DFT results

formula  symmetry  method  result
YSn$_{3}$Se$_{6}$  P2$_{1}$/m, no. 11  r²SCAN+rVV10  Drude plasma energy ħΩ_p 1.71 eV; root-mean-square Fermi velocity 3.27 ×10⁵ m/s; interconnect figure of merit ρλ 57.8 ×10⁻¹⁶ Ω m²; minimum plasma energy ħω_p 1.05 eV; largest principal plasma frequency 2.16 eV; ρλ product along the best axis 34.9 ×10⁻¹⁶ Ω m²
YAuO2  R-3m  PBEsol  a-axis lattice constant 3.535 Å; density 8.161 g cm⁻³